Computed values

[r²SCAN+DMFT at 600 K with no U on the anions] LiNi6O7 (R-3), double counting: following, bands: r2scan, kelvin: 600, wavelength: 5000: paramagnetic gap from the DMFT optics calculation = 0.0 eV, R(5000 nm) from DMFT = 76 %, DMFT absorption coefficient at 5000 nm = 16.2 per μm, DMFT optical conductivity integrated up to 0.5 eV, normalized to the band-structure value = 14 %, solar absorptance αs of a planar surface (DMFT) = 77 %, daylight transmittance of a 10 nm film of the metal from dynamical mean-field theory = 82 %